Within r2SCAN+rVV10, Rb2LiGaSb2 in Ibam is found to have a Sb-site Vzz of -21.9 ×10²¹ V/m², a quadrupole asymmetry parameter for antimony of 0.21, a magnitude of CQ(Sb) of 287 MHz and a highest Sb NQR frequency of 85.4 MHz.
Ti2W2Mn in I4/mmm was studied in r2SCAN, where its Mn-site Vzz equals -1.28 ×10²¹ V/m², its quadrupole asymmetry parameter for manganese equals 0.00, its magnitude of CQ(Mn) equals 10.2 MHz and its highest Mn NQR frequency equals 3.05 MHz.